First-principles data

Task: estimate the PBEsol result for rhombohedral boron suboxide (No. 166).
Answer: unit cell volume (hexagonal axes) 306.3 Å³ and number of atoms in the cell 42

Task: estimate the LAK result for YNiSi3 (Cmmm).
Answer: unit cell volume 330.2 Å³, number of atoms in the cell 20 and volume per atom 16.51 Å³

Task: estimate the r2SCAN result for BaSrLi2Bi2Te6 (Pm).
Answer: unit cell volume 410.8 Å³, number of formula units Z 1 and volume per atom 34.23 Å³

Q: What does SevenNet-l3i5+D3(BJ) (machine-learned potential) give for LiBSiO4 (I-4)?
A: The unit cell volume (14 atoms) is 132.7 Å³.

Task: estimate the HSE03 result for tetragonal Mn2RhGe (No. 123).
Answer: unit cell volume (Z = 1) 59.31 Å³

Task: estimate the vdW-DF-cx result for orthorhombic indium oxybromide (No. 59).
Answer: unit cell volume (Z = 2) 132.5 Å³

Task: estimate the r2SCAN result for Pt2Si (P-62m).
Answer: unit cell volume (Z = 3) 131.0 Å³ and volume per atom 14.56 Å³

Q: What does r2SCAN give for rhombohedral Ag6(PF6)F6 (No. 148)?
A: The unit cell volume (hexagonal axes, Z = 3) is 873.2 Å³ and the volume per atom is 15.32 Å³.

Task: estimate the OFR2 result for PrFe4P12 (Im-3).
Answer: unit cell volume (Z = 2) 472.3 Å³ and volume per atom 13.89 Å³

Task: estimate the WC result for ScVSi2 (Pmn21).
Answer: unit cell volume (Z = 2) 121.4 Å³

Task: estimate the r2SCAN result for alpha-strontium phosphate.
Answer: unit cell volume (hexagonal axes, Z = 3) 498.8 Å³ and volume per atom 12.79 Å³

Q: What does r2SCAN give for tetragonal NbRh2Hg (No. 139)?
A: The unit cell volume (Z = 2) is 127.5 Å³.

Task: estimate the r2SCAN result for RbBiSTe (R3m).
Answer: unit cell volume (hexagonal axes) 404.8 Å³ and number of atoms in the cell 12

Q: What does r2SCAN give for trigonal CsFeMo2O8 (No. 164)?
A: The unit cell volume is 226.5 Å³ and the number of atoms in the cell is 12.

Task: estimate the PET-MAD-S 1.6 (machine-learned potential) result for monoclinic Os3Pd4 (No. 12).
Answer: unit cell volume (Z = 2) 201.7 Å³

Q: What does PBEsol give for monoclinic Ag2In5 (No. 12)?
A: The unit cell volume is 310.5 Å³ and the number of formula units Z is 2.